Q: What does DFT-r2SCAN give for monoclinic Mg3ZnAl (No. 12)?
A: The shortest interatomic distance is 2.652 Å.

Task: estimate the DFT-HSE06 result for Hf2N2O (P21/m).
Answer: shortest interatomic distance 1.992 Å